Simulation summary

At the GGA-PBEsol level, intermetallic ReFe5Ni (R3m, #160) (remark: another spin order may be lower) shows a total magnetic moment of 8.28 μB per formula unit.
At the r2SCAN+rVV10 level, Cs5Cu2In2ReSe10 (C2/c, #15) shows a total magnetic moment of 0.00 μB per formula unit.
At the r²SCAN level, MnCo3B4 (manganese cobalt boride) (Pm, #6) shows a total magnetic moment of 2.26 μB per formula unit.
According to HSE, ScCuGe (scandium copper germanide) (P-62m, #189) has a total magnetic moment of 0.00 μB per formula unit.
According to r²SCAN, TlLa4AlTiTa4O20 (P21, #4) has a total magnetic moment of 0.00 μB per formula unit.
At the LDA level, diiron silicide (Fe2Si) (P63/mmc, #194) (remark: another spin order may be lower) shows a total magnetic moment of 2.48 μB per formula unit.
At the r²SCAN level, V2Ru3Si2 (vanadium ruthenium silicide) (R3m, #160) shows a total magnetic moment of 0.00 μB per formula unit.
According to GGA-PBE, Hf2RuAl3 (R-3m) has a total magnetic moment of 0.00 μB per formula unit.